First-principles data

Th₄P₃S [R3̄m, #166] by the RPA on the volume (on r²SCAN's orbitals) → volume in the random-phase approximation 24.25 Å³/atom
V₅CrMn₆ [Immm, #71] by DFT (r2SCAN) → stiffness coefficient c11 202 GPa, stiffness coefficient c12 40.5 GPa, stiffness coefficient c13 26.6 GPa, stiffness coefficient c22 188 GPa, stiffness coefficient c23 43.2 GPa, stiffness coefficient c33 198 GPa